Computed values

trigonal NbS (niobium(II) sulfide) [P3m1, #156], Pb dopant on a Nb site, 1 out of 18 by PBEsol -> DOS within ~0.4 eV of E$_{F}$ 0.604 states/eV per atom
orthorhombic Ti$_{3}$TaCo$_{4}$Al$_{4}$ [Pmm2, #25] by PBEsol -> frequency of the lowest Γ-point optical mode (negative values denote imaginary frequencies) 79.23 cm^-1
trigonal Ho$_{2}$O$_{2}$S (holmium oxysulfide) [P$\bar{3}$m1, #164], free carriers (electrons) by r2SCAN with spin–orbit coupling -> S (600 K, doping 1e+18 cm⁻³) -592 μV K⁻¹, S (600 K, doping 1e+19 cm⁻³) -395 μV K⁻¹, S (600 K, doping 1e+20 cm⁻³) -206 μV K⁻¹, S (600 K, doping 1e+21 cm⁻³) -76 μV K⁻¹
AcMoO4Br [C2/m] by r2SCAN -> energy separation between the two highest valence bands 0.41 eV
triclinic Fe(C$_{3}$H$_{6}$O)$_{2}$(SCN)$_{2}$ [P$\bar{1}$, #2] by r2SCAN+rVV10 -> paramagnetic Curie–Weiss temperature 55 K
GdSi on CdZnTe2(001) by r2SCAN with HSE06 band edges (remark: this method failed a lab check: a barrier's change between two contacts on one III–V crystal; this method failed a lab check: a barrier's change between two nitrides or other such compounds on Si or Ge; 4f levels left out) -> φ$_{Bn}$ 0.440 eV, φ$_{Bp}$ 1.04 eV
Nd3ReO7 [Cmcm] by HSE06 (remark: 4f moments left out) -> maximum absolute local magnetic moment on Re (atomic-sphere integration) 0.90 μ_B
rhombohedral YWN$_{3}$ [R3c, #161], -1% [11$\bar{2}$0] uniaxial strain by PBEsol -> E$_{strained}$ − E$_{unstrained}$ 0.642 meV per atom, uniaxial stress σ (positive in tension) -1.848 GPa
Tc2GaAlSi2 [C2] by HSEsol -> cell volume per atom 13.1 Å^3/atom
tetragonal Mo$_{5}$CrGa$_{2}$ [P$\bar{4}$m2, #115] by r2SCAN -> imaginary dielectric function ε$_{2}$ (interband only) at 3 eV 24, imaginary dielectric function ε$_{2}$ (interband only) at 5 eV 11
hexagonal K$_{2}$Te$_{2}$ (dipotassium ditelluride) [P6$_{3}$/mmc, #194] by Boltzmann equation in r2SCAN -> r2SCAN BTE coherent share of κ$_{lat}$ at 300 K 11.67 %, max-to-min anisotropy ratio of the phonon thermal conductivity at 300 K from r²SCAN BTE calculations 1.59, r2SCAN BTE phonon thermal conductivity κ$_{ph}$ in the direction of poorest heat conduction at 300 K 0.40 W/mK, mean relative phonon linewidth at 300 K (BTE, r2SCAN) 7.10 %, r²SCAN-calculated mean κ$_{ph}$ at 300 K 0.56 W/mK
Ag2SO4 [Fd-3m] by r2SCAN -> distance to the convex hull 43 meV per atom, cohesion energy 3.81 eV/atom, calculated density 5.93 g/cm³ [expt.: Ag2SO4 (orthorhombic, Fddd): density = 5.45 g/cm³ (302.4 K)]